DFT results

At the r2SCAN meta-GGA level, Sc3TlB [Pm-3m] shows a superconducting gap parameter Δ of 0.46 meV, a relative spread of SC gap values of 45 %, a London penetration depth λ_L of 87 nm, a coherence length in the superconducting state of 82 nm, a γ (with electron-phonon mass enhancement) of 15 mJ/(K² mol of formula units) and a Fermi-level density of states g(E_F) summed over spin of 0.79 per eV per atom.

According to r2SCAN meta-GGA, Al3 Au4 Mg1 Sr2 [P-4m2] has a superconducting gap parameter Δ of 0.20 meV, a relative spread of SC gap values of 39 %, a London penetration depth λ_L of 53 nm, a coherence length in the superconducting state of 400 nm, a γ (with electron-phonon mass enhancement) of 20 mJ/(K² mol of formula units) and a Fermi-level density of states g(E_F) summed over spin of 0.52 per eV per atom.

According to r2SCAN meta-GGA, ThSi2-type BaGe2 has a superconducting gap parameter Δ of 0.78 meV, a relative spread of SC gap values of 31 %, a London penetration depth λ_L of 98 nm, a coherence length in the superconducting state of 66 nm, a γ (with electron-phonon mass enhancement) of 5.1 mJ/(K² mol of formula units) and a Fermi-level density of states g(E_F) summed over spin of 0.39 per eV per atom.

According to r2SCAN meta-GGA, Ir2 Ni1 [Immm] has a superconducting gap parameter Δ of 0.026 meV, a London penetration depth λ_L of 36 nm, a coherence length in the superconducting state of 2600 nm, a γ (with electron-phonon mass enhancement) of 9.6 mJ/(K² mol of formula units), a Fermi-level density of states g(E_F) summed over spin of 0.99 per eV per atom and a plasma frequency of 6.3 eV.

At the PBEsol + spin-orbit coupling level, Tc2 Th1 [P63/mmc] shows a superconducting gap parameter Δ of 0.36 meV, a relative spread of SC gap values of 29 %, a London penetration depth λ_L of 73 nm, a coherence length in the superconducting state of 120 nm, a γ (with electron-phonon mass enhancement) of 9.4 mJ/(K² mol of formula units) and a Fermi-level density of states g(E_F) summed over spin of 0.80 per eV per atom.

According to r2SCAN meta-GGA, Al5 Ge1 [Cmmm] has a superconducting gap parameter Δ of 0.66 meV, a relative spread of SC gap values of 44 %, a London penetration depth λ_L of 24 nm, a coherence length in the superconducting state of 260 nm, a γ (with electron-phonon mass enhancement) of 8.9 mJ/(K² mol of formula units) and a Fermi-level density of states g(E_F) summed over spin of 0.37 per eV per atom.

At the r2SCAN meta-GGA level, Co3 Si7 Y3 [Amm2] shows a superconducting gap parameter Δ of 0.84 meV, a relative spread of SC gap values of 71 %, a London penetration depth λ_L of 77 nm, a coherence length in the superconducting state of 56 nm, a γ (with electron-phonon mass enhancement) of 24 mJ/(K² mol of formula units) and a Fermi-level density of states g(E_F) summed over spin of 0.44 per eV per atom.

According to r2SCAN meta-GGA, Ga2 Li1 Pt1 [Fm-3m] has a superconducting gap parameter Δ of 0.12 meV, a London penetration depth λ_L of 33 nm, a coherence length in the superconducting state of 1400 nm, a γ (with electron-phonon mass enhancement) of 3.0 mJ/(K² mol of formula units), a Fermi-level density of states g(E_F) summed over spin of 0.21 per eV per atom and a plasma frequency of 7.3 eV.

According to r2SCAN meta-GGA, Sb1 Sc4 Te3 [I4/mmm] has a superconducting gap parameter Δ of 0.038 meV, a London penetration depth λ_L of 58 nm, a coherence length in the superconducting state of 2100 nm, a γ (with electron-phonon mass enhancement) of 15 mJ/(K² mol of formula units), a Fermi-level density of states g(E_F) summed over spin of 0.56 per eV per atom and a plasma frequency of 4.0 eV.

At the r2SCAN meta-GGA level, La3 N6 Ta2 [I4/mmm] shows a superconducting gap parameter Δ of 0.043 meV, a London penetration depth λ_L of 82 nm, a coherence length in the superconducting state of 2300 nm, a γ (with electron-phonon mass enhancement) of 4.1 mJ/(K² mol of formula units), a Fermi-level density of states g(E_F) summed over spin of 0.11 per eV per atom and a plasma frequency of 2.8 eV.

According to r2SCAN meta-GGA, Y3Mg3CuZn2 [P-62m] has a superconducting gap parameter Δ of 0.089 meV, a London penetration depth λ_L of 65 nm, a coherence length in the superconducting state of 620 nm, a γ (with electron-phonon mass enhancement) of 24 mJ/(K² mol of formula units), a Fermi-level density of states g(E_F) summed over spin of 0.78 per eV per atom and a plasma frequency of 3.7 eV.

At the r2SCAN meta-GGA level, Si1 Ta5 [Cmmm] shows a superconducting gap parameter Δ of 0.074 meV, a London penetration depth λ_L of 63 nm, a coherence length in the superconducting state of 840 nm, a γ (with electron-phonon mass enhancement) of 10 mJ/(K² mol of formula units), a Fermi-level density of states g(E_F) summed over spin of 0.51 per eV per atom and a plasma frequency of 3.8 eV.

At the PBEsol + spin-orbit coupling level, Ga1 Hf2 Sb3 [P-4m2] shows a superconducting gap parameter Δ of 0.059 meV, a London penetration depth λ_L of 61 nm, a coherence length in the superconducting state of 1400 nm, a γ (with electron-phonon mass enhancement) of 8.1 mJ/(K² mol of formula units), a Fermi-level density of states g(E_F) summed over spin of 0.40 per eV per atom and a plasma frequency of 3.8 eV.

According to PBEsol + spin-orbit coupling, Cu1 Sb3 Zr2 [P-4m2] has a superconducting gap parameter Δ of 0.060 meV, a London penetration depth λ_L of 69 nm, a coherence length in the superconducting state of 990 nm, a γ (with electron-phonon mass enhancement) of 12 mJ/(K² mol of formula units), a Fermi-level density of states g(E_F) summed over spin of 0.59 per eV per atom and a plasma frequency of 3.4 eV.

According to r2SCAN meta-GGA, Ca2PdZn2 [Immm] has a superconducting gap parameter Δ of 0.045 meV, a London penetration depth λ_L of 49 nm, a coherence length in the superconducting state of 1800 nm, a γ (with electron-phonon mass enhancement) of 10 mJ/(K² mol of formula units), a Fermi-level density of states g(E_F) summed over spin of 0.61 per eV per atom and a plasma frequency of 4.8 eV.

According to PBEsol + spin-orbit coupling, Pt1 Sc3 Zn2 [P-3m1] has a superconducting gap parameter Δ of 0.19 meV, a relative spread of SC gap values of 41 %, a London penetration depth λ_L of 68 nm, a coherence length in the superconducting state of 240 nm, a γ (with electron-phonon mass enhancement) of 17 mJ/(K² mol of formula units) and a Fermi-level density of states g(E_F) summed over spin of 0.77 per eV per atom.

According to PBEsol + spin-orbit coupling, P3 Sn4 [R-3m] has a superconducting gap parameter Δ of 0.073 meV, a London penetration depth λ_L of 47 nm, a coherence length in the superconducting state of 1800 nm, a γ (with electron-phonon mass enhancement) of 6.7 mJ/(K² mol of formula units), a Fermi-level density of states g(E_F) summed over spin of 0.29 per eV per atom and a plasma frequency of 5.0 eV.

According to PBEsol + spin-orbit coupling, Au3 Hf2 Rh1 [P4mm] has a superconducting gap parameter Δ of 0.077 meV, a London penetration depth λ_L of 75 nm, a coherence length in the superconducting state of 700 nm, a γ (with electron-phonon mass enhancement) of 9.8 mJ/(K² mol of formula units), a Fermi-level density of states g(E_F) summed over spin of 0.46 per eV per atom and a plasma frequency of 3.2 eV.

According to r2SCAN meta-GGA, Mg1 Sr2 Zn7 [P-4m2] has a superconducting gap parameter Δ of 0.21 meV, a relative spread of SC gap values of 26 %, a London penetration depth λ_L of 43 nm, a coherence length in the superconducting state of 450 nm, a γ (with electron-phonon mass enhancement) of 19 mJ/(K² mol of formula units) and a Fermi-level density of states g(E_F) summed over spin of 0.50 per eV per atom.

At the r2SCAN meta-GGA level, Hg3 Y1 [P63/mmc] shows a superconducting gap parameter Δ of 0.16 meV, a relative spread of SC gap values of 21 %, a London penetration depth λ_L of 48 nm, a coherence length in the superconducting state of 590 nm, a γ (with electron-phonon mass enhancement) of 6.8 mJ/(K² mol of formula units) and a Fermi-level density of states g(E_F) summed over spin of 0.45 per eV per atom.